Calculated properties

| Crystal | Space group | Functional | Result |
|---|---|---|---|
| RhNaFr2F6 | Fm-3m, #225 | r2SCAN shifted to the HSE06 gap | static refractive index n(0) 1.62; clamped-ion dielectric permittivity ε(∞) 2.62; 589 nm refractive index 1.63; Abbe's number 66; photon energy at which the direct absorption coefficient reaches 1 μm⁻¹ 7.19 eV; calculated energy difference ΔE (absorption onset minus band gap) 2.84 eV |
| TlCsGeTe5 | I4/mcm, #140 | r2SCAN+rVV10 | principal component of the electric field gradient at the cesium site 0.76 ×10²¹ V/m²; quadrupole asymmetry parameter for cesium 0.00; absolute value of the nuclear quadrupole coupling constant of cesium 0.063 MHz; highest zero-field quadrupole resonance frequency of the Cs nuclei 0.014 MHz; principal component of the electric field gradient at the thallium site 6.95 ×10²¹ V/m²; quadrupole asymmetry parameter for thallium 0.00 |
| Ir2RhNi3 | Fddd, #70 | r²SCAN | formation enthalpy 0.0 eV atom⁻¹ |
| Ce3Ba2Se8 | C2/m, #12 | r2SCAN + SOC | VB spin splitting 0.00 meV; spin-splitting parameter α of the valence band 0.00 eV Å; conduction-band spin splitting Δc 0.00 meV; conduction-band spin-splitting coefficient α 0.00 eV Å |